Computed values

crystal & space group & functional & position of the reflectivity dip [nm] & reflectivity at the bottom of the spectral dip [%] \\
\hline
Ba$_3$SiO & Pm-3m & r2SCAN+rVV10 & 430 & 30 \\
BaRuAsF & P4/nmm & r2SCAN meta-GGA & 480 & 27 \\
ScNiGa$_2$ & Cmcm & r2SCAN meta-GGA & 420 & 43 \\
NbTe$_3$ & Cmcm & r2SCAN+rVV10 & 720 & 42 \\
Zr2SiAsS2 & P-4m2 & r2SCAN meta-GGA & 660 & 39 \\
Ba$_2$Au$_6$AlGe & Immm & r2SCAN meta-GGA & 440 & 40 \\
NbVRu & P4/nmm & r2SCAN meta-GGA & 660 & 56 \\
ScMgRhAu & F-43m & r2SCAN meta-GGA & 490 & 40 \\
ScFe$_3$C & Pm-3m & r2SCAN meta-GGA & 460 & 39 \\
HfTaC$_2$ & R-3m & r2SCAN meta-GGA & 550 & 24 \\
MgZr$_2$Zn & P4mm & r2SCAN meta-GGA & 480 & 54 \\
SrPtZnGe2 & I-4m2 & r2SCAN meta-GGA & 720 & 32 \\
Zr$_2$MnIr & P4/mmm & r2SCAN meta-GGA & 400 & 43 \\
PdAsSe & P2$_1$3 & r2SCAN meta-GGA & 580 & 43 \\
Ti4GaAl & C2/m & r2SCAN meta-GGA & 490 & 52 \\
SrBiO$_3$ & R-3 & r2SCAN meta-GGA & 400 & 12 \\